Calculated properties

## SrMg2TeO6 (R-3), at 10 GPa
G0W0+BSE results
lowest direct exciton binding energy: 1.380 eV
lowest dipole-allowed exciton energy: 6.484 eV
refractive index at 589 nm including excitonic effects: 1.791

## Hf(SeO3)2 (P21/c)
DFT-r2SCAN results
stiffness coefficient c11: 90.8 GPa
stiffness coefficient c12: 43.7 GPa
stiffness coefficient c13: 26.6 GPa
stiffness coefficient c22: 98.9 GPa
stiffness coefficient c23: 42.1 GPa
stiffness coefficient c33: 50.3 GPa

## triclinic Cr3(P2O7)2 (P-1, triclinic)
r²SCAN+U results
electron band mass: 5.30 m_0

## tetragonal CuAuIn2Se4 (I-42m, tetragonal), electrons in the conduction band
HSE06 with spin–orbit coupling results
peak thermoelectric power factor per relaxation time at 600 K for a thermopower magnitude of 100 μV/K or more: 1.9 ×10¹⁰ W/(m K² s)
peak thermoelectric power factor per relaxation time at 900 K for a thermopower magnitude of 100 μV/K or more: 4.1 ×10¹⁰ W/(m K² s)

## Mg3Pt2 (P-3m1)
DFT-r2SCAN results
Pt-5d N(EF) per eV per Pt atom: 0.18

## tetragonal Sr2Pd4AuAs3 (P-4m2, tetragonal)
DFT-r2SCAN results
real part of the dielectric function at 633 nm: -3.1
imaginary part of the dielectric constant at a wavelength of 633 nm: 13

## monoclinic CaRhF5 (C2/c, monoclinic), electrons in the conduction band
r²SCAN with spin–orbit coupling results
remark: The undoped crystal's own electrons and holes change the coefficient by 10 μV/K or more up to 10¹⁸ per cm³ at 900 K, and the second set's often at heavier doping and lower temperature too. Those values hang on the gap, and on giving electrons and holes the same relaxation time. r2SCAN usually makes a gap too narrow. HSE06 gives these bands a gap of 3.11 eV
Seebeck coefficient at 600 K and a carrier concentration of 1e+18 cm⁻³: -771 μV/K
Seebeck coefficient at 600 K and a carrier concentration of 1e+19 cm⁻³: -572 μV/K
Seebeck coefficient at 600 K and a carrier concentration of 1e+20 cm⁻³: -374 μV/K
Seebeck coefficient at 600 K and a carrier concentration of 1e+21 cm⁻³: -172 μV/K

## tetragonal Ni8Sn (I4/mmm, tetragonal), -3% isotropic strain within the (001) plane
DFT-r2SCAN results
cell volume per atom: 11 A^3/atom